Computed values

At the rVV10 level, trigonal Ge4S5Te3 (#156) shows a unit-cell volume of 285.4 Å³ and a number of formula units Z of 1. According to r2SCAN, orthorhombic CsSrTaO4 (#62) has a unit-cell volume of 583.0 Å³, a number of formula units Z of 4 and a volume per atom of 20.82 Å³. At the PBEsol level, orthorhombic CaSr3Ni (#42) shows a unit-cell volume of 789.9 Å³ and a number of formula units Z of 4. According to PBE+D3(BJ), NbSSe (R3m) has a unit-cell volume (hexagonal axes, 9 atoms) of 177.1 Å³ and a volume per atom of 19.68 Å³. At the r2SCAN+rVV10 level, monoclinic BaCu2O4 (#12) shows a unit-cell volume of 646.0 Å³ and a number of formula units Z of 6. At the MACE-MPA-0+D3(BJ) (machine-learned potential) level, CuAlCl4 (P-42c) shows a unit-cell volume (12 atoms) of 290.6 Å³. At the r2SCAN level, triclinic VTa2Nb2 (#2) shows a unit-cell volume of 85.74 Å³ and a number of atoms in the cell of 5. At the HISS level, tetragonal MgHg4Se4Te (#119) shows a unit-cell volume of 587.2 Å³, a number of atoms in the cell of 20 and a volume per atom of 29.36 Å³. According to MACE-MPA-0 (machine-learned potential), HfZr2TiO8 (P2/m) has a unit-cell volume (12 atoms) of 129.7 Å³ and a volume per atom of 10.81 Å³. At the PBEsol level, tetragonal Cd7Pb (#123) shows a unit-cell volume (8 atoms) of 179.2 Å³ and a volume per atom of 22.40 Å³. According to r2SCAN+rVV10, monoclinic manganese thiophosphate (#12) has a unit-cell volume of 406.9 Å³ and a number of formula units Z of 4. According to LDA, alpha-potassium ytterbium double tungstate has a unit-cell volume (48 atoms) of 593.3 Å³.